Calculated properties

cubic zirconium ruthenium silicide ZrRu₂Si (Fm3̄m)
functional: DFT (r2SCAN)
calculated bandgap energy: 0.41 eV

rhombohedral Sc₂SbTe (R3m)
functional: HISS
calculated bandgap energy: 0.00 eV

hexagonal ErAgPb intermetallic (P6̄2m)
functional: hybrid DFT (HSE06)
remark: 4f levels left out
calculated bandgap energy: 0.00 eV

Sr2PdPuO6 (R-3)
functional: hybrid DFT (HSE06)
calculated bandgap energy: 2.04 eV

hexagonal rhenium nitride Re₃N (P6̄m2)
functional: r2SCAN+SOC
calculated bandgap energy: 0.00 eV

orthorhombic barium bismuth indium selenide Ba₂BiInSe₅ (Cmc2₁)
functional: r2SCAN+rVV10, corrected for spin-orbit coupling
calculated bandgap energy: 1.31 eV
experiment: optical gap = 1.4 eV (powder, 298 K, diffuse reflectance)

Fe2CdSi (P4/mmm)
functional: r2SCAN-L
calculated bandgap energy: 0.00 eV

orthorhombic Ca₄Ag₃Zn intermetallic (Pmm2)
functional: DFT (r2SCAN)
calculated bandgap energy: 0.00 eV

tetragonal Ag₂BeGeTe₄ (I4̄2m), lattice parameters set to BeAg₂SnTe₄ values
functional: DFT (PBEsol)
calculated bandgap energy: 0.00 eV

hexagonal Ti₃C₂As (P6₃/mmc)
functional: hybrid DFT (HSE06)
calculated bandgap energy: 0.00 eV

orthorhombic BeAsP (Pna2₁)
functional: DD-RSH-CAM
calculated bandgap energy: 2.04 eV

orthorhombic V₃Mo intermetallic (Immm)
functional: DFT (r2SCAN)
calculated bandgap energy: 0.00 eV

triclinic Ti₇LaBaRb₃₁O₃₂ (P1)
functional: r2SCANh
calculated bandgap energy: 3.38 eV

BiOCl, sheet
functional: HSE06@PBE
calculated bandgap energy: 3.74 eV

monoclinic NiAuBi₃ intermetallic (P2₁/m)
functional: PBEsol+SOC
calculated bandgap energy: 0.00 eV

trigonal Te₃Se (P3₁21)
functional: hybrid DFT (HSE06)
calculated bandgap energy: 0.54 eV

scandium rhodium selenide Sc₇Rh₂Se₂, (010)-oriented film, thickness t ≈ 14 Å (ordered-cell indices)
functional: hybrid DFT (HSE06)
calculated bandgap energy: 0.00 eV

trigonal Ir₂Al₃ intermetallic (P3̄m1)
functional: hybrid DFT (HSE06)
calculated bandgap energy: 0.00 eV

rhombohedral La₂Rh intermetallic (R3̄m)
functional: hybrid DFT (HSE06)
calculated bandgap energy: 0.00 eV

rhombohedral SnCdAsSb (R3m), [0001] axis strained uniaxially by +3%
functional: rSCAN
calculated bandgap energy: 0.00 eV

triclinic C₂H₉ClFeN₃O₃S (P1̄)
functional: hybrid DFT (HSE06)
calculated bandgap energy: 2.54 eV

SrSeO4 (I41/amd)
functional: hybrid DFT (HSE06)
calculated bandgap energy: 5.86 eV

monoclinic barium indium telluride Ba₃In₂Te₆ (C2/c)
functional: hybrid DFT (HSE06)
calculated bandgap energy: 2.10 eV

Mn3Rh4Ge (R-3m)
functional: DFT (r2SCAN)
calculated bandgap energy: 0.00 eV

rhombohedral radium lanthanum tungsten oxide Ra₂LaWO₆ (R3̄m)
functional: hybrid DFT (HSE06)
calculated bandgap energy: 0.87 eV

trigonal PdEuTeO₆ (P312)
functional: hybrid DFT (HSE06)
calculated bandgap energy: 0.51 eV

MoRu3Ni2 (Amm2), -2% uniaxial strain along [100]
functional: hybrid DFT (HSE06)
calculated bandgap energy: 0.00 eV

Cd₀.₈₇₅Rh₀.₁₂₅Se (P6₃mc), chemically disordered alloy
functional: hybrid DFT (HSE06)
calculated bandgap energy: 0.80 eV

triclinic C₁₈H₁₂CuKN₂O₂ (P1̄)
functional: hybrid DFT (HSE06)
calculated bandgap energy: 2.29 eV

monoclinic ordered Sr₀.₅Ca₀.₅I₂ (P2/m)
functional: hybrid DFT (HSE06)
calculated bandgap energy: 4.51 eV

hexagonal barium strontium tantalum oxide Ba₃SrTa₂O₉ (P6₃/mmc)
functional: hybrid DFT (HSE06)
calculated bandgap energy: 5.55 eV

monoclinic Ti₂Mo intermetallic (C2/m)
functional: DFT (r2SCAN)
calculated bandgap energy: 0.00 eV